DFT results

DFT-r2SCAN predicts that protoamphibole Mg$_7$Si$_8$O$_{22}$F$_2$ has a conventional cell volume of 885.3 Å³, a number of formula units Z of 2 and a volume per atom of 11.35 Å³.